Calculated properties

crystal & space group & system & theory & remark & result & measured \\
\hline
Gd4Zr3O12 & P-1 & at 300 K & DFT-r2SCAN & - & frequency at 50% cumulative lattice thermal conductivity for 100 nm grains 58 cm⁻¹; frequency at 90% cumulative lattice thermal conductivity for 100 nm grains 201 cm⁻¹ & - \\
hexagonal Ge$_{2}$Ir$_{3}$Y & P6/mmm & - & DFT-r2SCAN & - & Y 4d orbital occupancy per atom 1.9; occupied Y 4d band centre relative to E$_{F}$ -2.97 eV; Ir 5d orbital occupancy per atom 8.1; occupied Ir 5d band centre relative to E$_{F}$ -3.21 eV; Ge 4s orbital occupancy per atom 1.3; occupied Ge 4s band centre relative to E$_{F}$ -10.27 eV & - \\
Cs(100) (Im$\bar{3}$m) on top of V$_{8}$N(100) (P4$_{2}$/mnm) & - & - & r2SCAN+rVV10 & - & W$_{sep}$ 1.13 J/m2; minimum distance across the interface d$_{min}$ 3.40 Å; work function of Cs minus that of V$_{8}$N -2.82 eV & - \\
tetragonal Li$_{2}$NaPS$_{4}$ & I$\bar{4}$2m & - & DFT-r2SCAN & - & energy above the convex hull 0.0 meV atom⁻¹; E$_{coh}$ 3.52 eV/atom; theoretical density 2.04 g/cm^3 & - \\
tetragonal C$_{2}$Hf$_{2}$NTa & I4mm & - & DFT-HSE06 & doubtful: it includes the strain energy of another functional's geometry & E$_{form}$ -1.22 eV/atom & - \\
monoclinic AgI$_{4}$Rb & C2/m & - & r2SCAN+rVV10 & - & E$_{form}$ -0.62 eV/atom & - \\
trigonal Cr$_{2}$GeTe$_{6}$ & P$\bar{3}$1m & - & r2SCAN+rVV10 & - & E$_{form}$ -0.23 eV/atom & - \\
triclinic AgAu$_{5}$Se$_{3}$ & P$\bar{1}$ & - & r2SCAN+rVV10 & - & theoretical band gap E$_{g}$ 0.00 eV & - \\
V3Co2Pt & P4/mmm & on the lattice of V3Rh2Pt & DFT-HSE06 & - & bulk modulus K 164 GPa & - \\
cubic Br$_{8}$Tl$_{6}$V & Fm$\bar{3}$m & - & r2SCAN+U+rVV10 shifted to the HSE06 gap & - & static index of refraction (electronic only) 2.06; high-frequency dielectric constant ε$_{∞}$ 4.25; n(589 nm) 2.16; absorption threshold for vertical transitions at α = 1 μm⁻¹ 2.98 eV; theoretical absorption onset energy minus bandgap 0.64 eV; absorption threshold for vertical transitions at α = 10 μm⁻¹ 3.97 eV & - \\
AgCoPtO4 & Imma & - & DFT-r2SCAN & - & net spin moment 0.00 μ_B/atom & - \\
CaC2-type barium peroxide & - & - & r2SCAN+D3(BJ)-ATM & - & lowest optical phonon frequency at Γ (imaginary shown as negative) 173.0 cm⁻¹; mean clamped-ion dielectric constant 3.367; orientationally averaged refractive index in the long-wavelength limit 1.835; signed birefringence (n$_{ε}$ − n$_{ω}$) 0.075 & refractive index 1.775 (at 589 nm, middle principal value) \\
monoclinic O$_{4}$PtRh & P2/m & - & DFT-r2SCAN & - & R(450 nm) 32 %; R(550 nm) 27 %; R(633 nm) 26 %; R(650 nm) 27 % & - \\
tetragonal Mo$_{2}$Pt$_{12}$W & I4/m & - & EAM (force field) & - & bulk modulus K 234 GPa & - \\
Na2MgGeTe4 & I-4 & - & DFT-r2SCAN & - & G 5 GPa; Young's modulus (Y) 13 GPa & - \\
tetragonal Bi$_{2}$La$_{3}$Ni$_{2}$O$_{4}$ & I4/mmm & - & r2SCAN+rVV10 & - & E$_{form}$ -2.27 eV/atom & - \\
cubic AsRhZr & F$\bar{4}$3m & - & r2SCAN + spin-orbit coupling & - & r2SCAN band gap with spin-orbit coupling 1.42 eV & - \\
monoclinic HfI$_{6}$Ti & C2/m & - & r2SCAN+U+rVV10 & - & density-of-states mass of conduction electrons 3.1 m_0; effective density of states for electrons at T = 300 K 1.4e+20 cm^-3; energy distance to the next-lowest conduction band with the same spin orientation 0.28 eV; valence-band hole effective mass 8.7 m_0; DOS effective mass m*$_{DOS}$ (holes) 5.5 m_0; N$_{V}$ (300 K) 3.3e+20 cm^-3 & - \\
orthorhombic EuK$_{2}$O$_{8}$PW & Ibca & - & r2SCAN shifted to the HSE06 gap & - & static index of refraction (electronic only) 1.66; high-frequency dielectric constant ε$_{∞}$ 2.75; n(589 nm) 1.68; Δn (long-wavelength limit) 0.057; birefringence at a wavelength of 589 nm 0.072; V-number 36 & - \\
monoclinic AgAuS$_{2}$ & C2/m & under biaxial strain of +0.75% in the (010) plane & r2SCAN+D3(BJ) & - & cell parameter a 7.597 Å; length of lattice vector b 3.507 Å; c lattice constant 6.623 Å; theoretical density 7.571 g/cm^3; mean nearest-neighbour (NN) spacing 2.389 Å; shortest bond length from Au to its first coordination sphere 2.373 Å & - \\
YZn(111) (Pm$\bar{3}$m) on top of SrS$_{2}$(001) (I4/mcm) & - & - & r2SCAN+rVV10 & this method failed a lab check: work of separation & W$_{sep}$ 2.75 J/m2 & - \\
luzonite-type As$_{4}$Ga$_{3}$In & - & arsenic vacancy (VAs), growth conditions giving the lowest defect formation energy & r2SCAN+rVV10 with HSE06 band edges & - & formation energy in the +3 charge state with the Fermi level at the valence band maximum 2.39 eV; formation energy in the +2 charge state with the Fermi level at the valence band maximum 2.31 eV; formation energy in the +1 charge state with the Fermi level at the valence band maximum 1.92 eV; formation energy in the 0 charge state with the Fermi level at the valence band maximum 2.46 eV; formation energy in the -1 charge state with the Fermi level at the valence band maximum 3.18 eV; formation energy in the -2 charge state with the Fermi level at the valence band maximum 4.13 eV & - \\
trigonal Cu$_{4}$Zn$_{2}$Zr$_{3}$ & P$\bar{3}$m1 & - & DFT-r2SCAN & - & g(E$_{F}$) 0.44 per eV per atom & - \\
rhombohedral Ga$_{2}$In$_{3}$P$_{4}$Sb & R3m & - & PBEsol+D3 & doubtful: it includes the strain energy of another functional's geometry & E$_{form}$ -0.16 eV/atom & - \\
MgZrF6 & P4/mmm & +1.6% biaxial strain in the (001) plane & DFT (LDA) & - & energy relative to the unstrained structure 6.960 meV atom⁻¹; average of the two in-plane principal stresses (tension taken as positive) 4.091 GPa & - \\
tetragonal AgCdCuS$_{4}$Si & I$\bar{4}$ & fluorine dopant on a sulfur site (FS) & r2SCAN with HSE06 band edges & - & zero-phonon line for hole capture in charge state 0 1.79 eV; Franck–Condon relaxation energy on hole trapping by the 0 charge state 0.77 eV; average phonon energy for hole capture in charge state 0 18 meV; classical activation barrier to radiationless hole capture at a centre of charge 0 0.33 eV; emission peak energy for radiative hole capture in charge state 0 1.01 eV; spectral width of the emission at T = 300 K (h⁺ capture, initial q = 0) 0.48 eV & - \\
hexagonal BiC$_{2}$GaTi$_{4}$ & P$\bar{6}$m2 & - & DFT-r2SCAN & - & V$_{zz}$ at the Ga nucleus -16.8 ×10²¹ V/m²; Ga quadrupolar asymmetry parameter η$_{Q}$ 0.00; magnitude of the Ga quadrupole coupling constant 69.6 MHz; highest Ga NQR frequency 34.8 MHz; V$_{zz}$ at the C nucleus 0.22 ×10²¹ V/m²; C quadrupolar asymmetry parameter η$_{Q}$ 0.00 & - \\
Pm-3m NdB6(111) on Fm-3m Au(111) & - & - & r2SCAN+rVV10 & - & W$_{sep}$ 2.01 J/m2; minimum distance across the interface d$_{min}$ 2.35 Å; work function of NdB$_{6}$ minus that of Au -1.03 eV & - \\
amorphous As48Ge20Te32 & - & - & r2SCAN+rVV10 & a learned potential made the glass & density (d) 5.141 g/cm^3; Young's modulus (Y) 27.2 GPa; mean number of nearest neighbours 2.90; average bond length 2.559 Å; formation energy per atom (E$_{form}$) 0.0874 eV/atom & - \\
RbUOSe2 & P21/m & - & r2SCAN+rVV10 & - & average Bader charge of Rb 0.85 e; average Bader charge of U 2.26 e; average Bader charge of O -1.05 e; average Bader charge of Se -1.03 e & - \\
SbFeO3 & Pm & - & DFT-r2SCAN & not the ground state & largest atomic spin magnetic moment 3.847 Bohr magnetons & - \\
cubic Al$_{16}$Mg$_{6}$Ni$_{7}$ & Fm$\bar{3}$m & - & DFT-r2SCAN & - & g(E$_{F}$) 0.29 per eV per atom & - \\